Computed values

sodium praseodymium terbium telluride (Na₃Pr₂TbTe₆) [C2/m, #12] by r²SCAN+rVV10 => electron effective mass 0.44 m₀